Calculated properties

1. rhombohedral Ru$_3$Se$_8$ [R-3]: DFT-r2SCAN stiffness matrix element C$_{11}$ 174 GPa, stiffness matrix element C$_{12}$ 44.0 GPa, stiffness matrix element C$_{13}$ 53.1 GPa, stiffness matrix element C$_{33}$ 138 GPa, stiffness matrix element C$_{44}$ 82.3 GPa, stiffness matrix element C$_{14}$ 21.5 GPa
2. ZrRe2 [P63/mmc]: DFT-r2SCAN CIELAB lightness L* 83, CIELAB a* 2, b* 6, CIE 1976 a,b chroma 6
3. triclinic K$_2$TlVCl$_6$ [P-1]: r²SCAN+U+rVV10 m$_e$* (DOS) 5.7 mₑ, conduction band effective density of states N$_c$ at room temperature 3.4e+20 cm^-3, energy offset of the next same-spin conduction band 1.17 eV, hole mass 5.4 mₑ, m$_{dh}$* 5.3 mₑ, effective density of states for holes at room temperature 3.1e+20 cm^-3
4. monoclinic Hf$_2$CoSi$_2$ [C2/m], dilute solid solution of nickel: DFT-r2SCAN enthalpy of dissolution per Ni atom -0.96 eV, dissolution energy of nickel at saturation 0.10 eV, misfit volume of Ni 0.1 Å³
5. tetragonal Li$_2$TlHgF$_8$ [I-4m2]: DFT-r2SCAN electron effective mass m* 13.00 mₑ
6. orthorhombic IrNO$_2$F$_6$ [Cmmm]: HSE06+D3 highest spin moment of any atom 1.390 Bohr magnetons
7. orthorhombic InAlBSb$_3$ [Imm2], neutral In vacancy (V$_{In}$), 30-atom host supercell, chemical potentials taken from the elemental phases: PET-MAD-S 1.6 (machine-learned potential) E$_{form}$ 1.08 eV
8. orthorhombic SrAl$_2$Se$_4$ [Cccm]: DFT-r2SCAN thermal-expansion term (dE_g/dT)_TE at room temperature 0.00 meV/K, lattice expansion contribution to the zero-point renormalization of the band gap -2 meV, thermal expansion (TE) correction to the static-lattice bandgap at room temperature 0.00 meV
9. monoclinic HgCd$_2$S$_3$ [Cc]: r²SCAN+rVV10 m$_e$* (DOS) 0.11 mₑ, conduction band effective density of states N$_c$ at room temperature 9.2e+17 cm^-3, energy distance from the lowest conduction band to the next 1.73 eV, hole mass 0.82 mₑ, m$_{dh}$* 1.9 mₑ, effective density of states for holes at room temperature 6.7e+19 cm^-3
10. Ba2CdO3 [P-3m1]: mBEEF electron effective mass m* 0.45 mₑ
11. orthorhombic MgRuGa [Pmmm]: DFT (LDA) volume 17.4 A^3/atom
12. monoclinic HAsTeO$_5$ [P2$_1$/c]: r²SCAN+rVV10 F$_{vib}$(50 K) 99 meV per atom, F$_{vib}$(100 K) 97 meV per atom, F$_{vib}$(200 K) 88 meV per atom, F$_{vib}$(298 K) 72 meV per atom, F$_{vib}$(1000 K) -167 meV per atom
13. orthorhombic In$_2$SbAsS$_6$ [Pmn2$_1$]: DFT-PBEsol softest optical mode frequency at q = 0 (negative if unstable) 14.22 cm-1
14. Dion–Jacobson layered perovskite CsBiNb2O7: DFT-r2SCAN max. phonon frequency 945 cm-1, phonon band center 317 cm-1, equivalent Debye temperature for the first phonon frequency moment 608 K, maximum phonon gap width Δω$_{max}$ 80 cm-1, zero-point energy 59.0 meV per atom, specific heat at constant volume at 298 K 0.342 J g⁻¹ K⁻¹
15. tetragonal In$_4$BiS$_3$ [I4/mmm]: PET-OMAD-S (machine-learned potential) volume 23.9 A^3/atom
16. α-BeI2 [Ibam], O on I's site, in equilibrium with the phases into which the crystal would decompose: r²SCAN+rVV10 with HSE06 band edges (remark: further charges may be stable) ΔE$_f$(q = 0) with the Fermi energy at the VBM 3.05 eV, ΔE$_f$(q = -1) with the Fermi energy at the VBM 4.90 eV